DFT results

At the r²SCAN level, the calcium chromium nitride Ca4CrN4 (#2) shows an average Bader charge of Ca of 1.41 e, an average Bader charge of Cr of 1.57 e and an average Bader charge of N of -1.80 e. According to r2SCAN+rVV10, SbBrO2F6 (P2/c) has a DOS effective mass md* of the conduction band of 5.1 m_0, an effective DOS Nc (T = 300 K) of 2.8e+20 cm⁻³, a spacing of the two lowest CBs of 0.09 eV, a mh of 11 m_0, an effective hole mass for density of states calculations of 15 m_0 and a NV (300 K) of 1.5e+21 cm⁻³.